amorphous Lu0.7Al0.3O1.5 on 4H-SiC was studied in dielectric-dependent PBE0 (remark: a learned potential made the glass), where its calculated energy gap of the insulator equals 6.137 eV. AlN deposited on 4H-SiC was studied in dielectric-dependent PBE0 (remark: a learned potential made the glass), where its calculated energy gap of the insulator equals 3.639 eV. Within dielectric-dependent PBE0, CaZrO<sub>3</sub> deposited on GaN (remark: a learned potential made the glass) is found to have a calculated energy gap of the insulator of 5.851 eV. Ti<sub>0.9</sub>Y<sub>0.1</sub>O<sub>1.95</sub> deposited on 4H-SiC was studied in dielectric-dependent PBE0 (remark: a learned potential made the glass), where its calculated energy gap of the insulator equals 4.66 eV. Al<sub>0.6</sub>Ge<sub>0.4</sub>O<sub>1.7</sub> deposited on 4H-SiC was studied in dielectric-dependent PBE0 (remark: a learned potential made the glass), where its calculated energy gap of the insulator equals 6.773 eV. Within dielectric-dependent PBE0, Al<sub>0.8</sub>Sc<sub>0.2</sub>O<sub>1.29</sub>N<sub>0.14</sub> deposited on GaN (remark: a learned potential made the glass) is found to have a calculated energy gap of the insulator of 6.03 eV. Ga<sub>0.9</sub>Ta<sub>0.1</sub>O<sub>1.6</sub> deposited on GaN was studied in dielectric-dependent PBE0 (remark: a learned potential made the glass), where its calculated energy gap of the insulator equals 4.999 eV. Within dielectric-dependent PBE0, Nd<sub>0.7</sub>Al<sub>0.3</sub>O<sub>1.09</sub>N<sub>0.27</sub> deposited on InGaSb<sub>2</sub> (remark: a learned potential made the glass; this method failed its lab check; 4f levels left out) is found to have a calculated energy gap of the insulator of 3.964 eV. Within dielectric-dependent PBE0, Y<sub>0.7</sub>Si<sub>0.3</sub>O<sub>1.65</sub> deposited on Ga<sub>2</sub>AsSb (remark: a learned potential made the glass; this method failed its lab check) is found to have a calculated energy gap of the insulator of 6.551 eV. amorphous B1O1.09N0.27 on monolayer MoS2 was studied in dielectric-dependent PBE0 (remark: a learned potential made the glass; this method failed its lab check), where its calculated energy gap of the insulator equals 8.368 eV. Within dielectric-dependent PBE0, Ti<sub>0.7</sub>Nd<sub>0.3</sub>O<sub>1.85</sub> deposited on GaN (remark: a learned potential made the glass; 4f levels left out) is found to have a calculated energy gap of the insulator of 4.962 eV. Within dielectric-dependent PBE0, Al<sub>0.5</sub>Si<sub>0.5</sub>N<sub>1.17</sub> deposited on 4H-SiC (remark: a learned potential made the glass) is found to have a calculated energy gap of the insulator of 4.26 eV.